First-principles data

crystal & space group & system & functional & remark & result \\
\hline
Co2LiNi5 & Fmm2, No. 42 & - & r2SCAN+DMFT at 600 K with a fixed double counting & - & magnetic ions' share of the states at the poorer edge of the gap by DMFT, taken as 0 if there is no gap or a wide band sets it 0.00 %; mean lasting moment of the Co atoms by DMFT 0.83 μB \\
Cu2TiZr3 & P4mm, No. 99 & - & PBEsol+DMFT at 600 K with a fixed double counting & - & magnetic ions' share of the states at the poorer edge of the gap by DMFT, taken as 0 if there is no gap or a wide band sets it 0.00 % \\
N8NaSr3Ti2V2 & P4mm, No. 99 & double counting: following, bands: pbesol, kelvin: 600 & PBEsol+DMFT at 600 K & - & magnetic ions' share of the states at the poorer edge of the gap by DMFT, taken as 0 if there is no gap or a wide band sets it 0.00 % \\
O4Ti2V & Fdd2, No. 43 & u: 7.0, double counting: following, kelvin: 600 & r2SCAN+DMFT at 600 K with U = 7 eV & - & magnetic ions' share of the states at the poorer edge of the gap by DMFT, taken as 0 if there is no gap or a wide band sets it 0.00 % \\
MnTaN & P4/nmm & double counting: following, bands: pbesol, kelvin: 600 & PBEsol+DMFT at 600 K & - & magnetic ions' share of the states at the poorer edge of the gap by DMFT, taken as 0 if there is no gap or a wide band sets it 0.00 % \\
TiMn & Pm-3m & - & r2SCAN+DMFT at 600 K with a fixed double counting & - & magnetic ions' share of the states at the poorer edge of the gap by DMFT, taken as 0 if there is no gap or a wide band sets it 0.00 %; mean lasting moment of the Mn atoms by DMFT 0.49 μB \\
CoZn3 & P6_3/mmc, No. 194 & double counting: fixed, kelvin: 600 & r2SCAN+DMFT at 600 K with a fixed double counting & - & magnetic ions' share of the states at the poorer edge of the gap by DMFT, taken as 0 if there is no gap or a wide band sets it 0.00 % \\
HfMnNiSi2Ti & P31m, No. 157 & - & PBEsol+DMFT at 600 K with a fixed double counting & - & magnetic ions' share of the states at the poorer edge of the gap by DMFT, taken as 0 if there is no gap or a wide band sets it 0.00 % \\
HMnPd4 & P4/mmm, No. 123 & - & r2SCAN+DMFT at 600 K with a fixed double counting & - & magnetic ions' share of the states at the poorer edge of the gap by DMFT, taken as 0 if there is no gap or a wide band sets it 0.00 %; mean lasting moment of the Mn atoms by DMFT 4.27 μB \\
NbO6RuSr2 & I4/m, No. 87 & u: 3.0, j: 0.62, double counting: following, bands: pbesol, kelvin: 600 & PBEsol+DMFT at 600 K with U = 3 eV and J = 0.62 eV & - & magnetic ions' share of the states at the poorer edge of the gap by DMFT, taken as 0 if there is no gap or a wide band sets it 0.00 % \\
cubic BaMoO3 & - & j: 0.1, double counting: following, bands: pbesol, kelvin: 600 & PBEsol+DMFT at 600 K with J = 0.1 eV & - & magnetic ions' share of the states at the poorer edge of the gap by DMFT, taken as 0 if there is no gap or a wide band sets it 0.00 % \\
Ba4Ir2O9 & P321, No. 150 & double counting: fixed, bands: pbesol, kelvin: 600 & PBEsol+DMFT at 600 K with a fixed double counting & - & magnetic ions' share of the states at the poorer edge of the gap by DMFT, taken as 0 if there is no gap or a wide band sets it 0.00 % \\
CrLi7N4 & P-43m, No. 215 & double counting: fixed, bands: r2scan, kelvin: 600 & r2SCAN+DMFT at 600 K with a fixed double counting & - & magnetic ions' share of the states at the poorer edge of the gap by DMFT, taken as 0 if there is no gap or a wide band sets it 0.00 % \\
Ca6NbO8 & Fm-3m, No. 225 & - & PBEsol+DMFT at 600 K & - & magnetic ions' share of the states at the poorer edge of the gap by DMFT, taken as 0 if there is no gap or a wide band sets it 75 % \\
Al4C5Ti2 & R-3m, No. 166 & - & r2SCAN+DMFT at 600 K with a fixed double counting & - & magnetic ions' share of the states at the poorer edge of the gap by DMFT, taken as 0 if there is no gap or a wide band sets it 0.00 % \\
SiTiY & P4/nmm, No. 129 & - & r2SCAN+DMFT at 600 K with a fixed double counting & - & magnetic ions' share of the states at the poorer edge of the gap by DMFT, taken as 0 if there is no gap or a wide band sets it 0.00 % \\
SrNb4O6 & P4/mmm & - & PBEsol+DMFT at 600 K & - & magnetic ions' share of the states at the poorer edge of the gap by DMFT, taken as 0 if there is no gap or a wide band sets it 0.00 % \\
YNiAl & P-62m & double counting: fixed, bands: pbesol, kelvin: 600 & PBEsol+DMFT at 600 K with a fixed double counting & - & magnetic ions' share of the states at the poorer edge of the gap by DMFT, taken as 0 if there is no gap or a wide band sets it 0.00 % \\
SmMoFe11 & Imm2 & - & r2SCAN+DMFT at 600 K with a fixed double counting & 4f levels left out; 4f moments left out & magnetic ions' share of the states at the poorer edge of the gap by DMFT, taken as 0 if there is no gap or a wide band sets it 0.00 %; mean lasting moment of the Fe atoms by DMFT 1.26 μB \\
TaMn2SiC2 & P63/mmc & double counting: fixed, bands: r2scan, kelvin: 600 & r2SCAN+DMFT at 600 K with a fixed double counting & - & magnetic ions' share of the states at the poorer edge of the gap by DMFT, taken as 0 if there is no gap or a wide band sets it 0.00 % \\
K3CoSn4 & Pmmn & double counting: fixed, bands: pbesol, kelvin: 600 & PBEsol+DMFT at 600 K with a fixed double counting & - & magnetic ions' share of the states at the poorer edge of the gap by DMFT, taken as 0 if there is no gap or a wide band sets it 0.00 % \\
Fe5Sc3V & R-3m, No. 166 & double counting: fixed, bands: pbesol, kelvin: 600 & PBEsol+DMFT at 600 K with a fixed double counting & - & magnetic ions' share of the states at the poorer edge of the gap by DMFT, taken as 0 if there is no gap or a wide band sets it 0.00 % \\
Co2Ni5 & C2/c, No. 15 & - & r2SCAN+DMFT at 600 K with a fixed double counting & - & magnetic ions' share of the states at the poorer edge of the gap by DMFT, taken as 0 if there is no gap or a wide band sets it 0.00 % \\
α-MoSi2 & I4/mmm & - & r2SCAN+DMFT at 600 K with a fixed double counting & - & magnetic ions' share of the states at the poorer edge of the gap by DMFT, taken as 0 if there is no gap or a wide band sets it 0.00 % \\
Co3Ga4Ru & Pmmm, No. 47 & - & r2SCAN+DMFT at 600 K with a fixed double counting & - & magnetic ions' share of the states at the poorer edge of the gap by DMFT, taken as 0 if there is no gap or a wide band sets it 0.00 % \\
Fe2Ge2NSr2 & C2/m, No. 12 & - & r2SCAN+DMFT at 600 K with a fixed double counting & - & magnetic ions' share of the states at the poorer edge of the gap by DMFT, taken as 0 if there is no gap or a wide band sets it 0.00 %; mean lasting moment of the Fe atoms by DMFT 0.55 μB \\
mullite-type Bi2Fe4O9 & - & - & PBEsol+DMFT at 600 K & - & magnetic ions' share of the states at the poorer edge of the gap by DMFT, taken as 0 if there is no gap or a wide band sets it 6 % \\
Hf2Mg4N9TaV2 & C2/m, No. 12 & double counting: fixed, bands: pbesol, kelvin: 600 & PBEsol+DMFT at 600 K with a fixed double counting & - & magnetic ions' share of the states at the poorer edge of the gap by DMFT, taken as 0 if there is no gap or a wide band sets it 0.00 % \\
Er2CoRu3Ge4 & P-4m2 & - & PBEsol+DMFT at 600 K with a fixed double counting & 4f levels left out & magnetic ions' share of the states at the poorer edge of the gap by DMFT, taken as 0 if there is no gap or a wide band sets it 0.00 % \\
NiTi & I4/mmm, No. 139 & - & r2SCAN+DMFT at 600 K with a fixed double counting & - & magnetic ions' share of the states at the poorer edge of the gap by DMFT, taken as 0 if there is no gap or a wide band sets it 0.00 % \\
CrRu3Si2 & P-3m1, No. 164 & double counting: fixed, bands: r2scan, kelvin: 600 & r2SCAN+DMFT at 600 K with a fixed double counting & - & magnetic ions' share of the states at the poorer edge of the gap by DMFT, taken as 0 if there is no gap or a wide band sets it 47 % \\
Co5Ni16Zr3 & P-43m, No. 215 & double counting: fixed, bands: r2scan, kelvin: 600 & r2SCAN+DMFT at 600 K with a fixed double counting & - & magnetic ions' share of the states at the poorer edge of the gap by DMFT, taken as 0 if there is no gap or a wide band sets it 0.00 %; mean lasting moment of the Co atoms by DMFT 1.34 μB \\